First-principles data

[r²SCAN] (10-11) MoP surface (No. 187), outermost layer P, subsurface Mo and, on the other side, outermost layer Mo, subsurface P: mean surface energy = 2.11 J/m², mean tensile surface stress averaged over directions = 3.4 N/m